{"formula": "Hg3S2Te", "sg": "C2, no. 5", "xc": "PBE+D3", "unit cell volume (12 atoms) [Å³]": 321.5}
{"formula": "Ga3Al2Sb3Bi2", "sg": "R3m, no. 160", "xc": "PET-OMat-S (machine-learned potential)", "unit cell volume (hexagonal axes) [Å³]": 945.5, "number of atoms in the cell": 30}
{"formula": "MgTi3C", "sg": "Pm-3m", "xc": "r2SCAN meta-GGA", "cell volume (5 atoms) [Å³]": 76.59}
{"formula": "C6H4BrNO", "sg": "P21, no. 4", "xc": "optPBE-vdW", "unit cell volume [Å³]": 319.4, "number of atoms in the cell": 26, "volume per atom [Å³]": 12.28}
{"formula": "CSi3", "sg": "R3m, no. 160", "xc": "PET-OMAD-S (machine-learned potential)", "cell volume (hexagonal axes, 12 atoms) [Å³]": 174.4}
{"formula": "Cu3IrIn8", "sg": "Pm-3m", "xc": "r2SCAN meta-GGA", "unit cell volume [Å³]": 251.8, "number of formula units Z": 1}
{"formula": "SrGa2S4", "sg": "Fddd", "xc": "r²SCAN-L", "conventional cell volume (224 atoms) [Å³]": 5293}
{"formula": "Nb8B3C", "sg": "C2/m, no. 12", "xc": "GGA-PBEsol", "cell volume V (Z = 2) [Å³]": 343.9}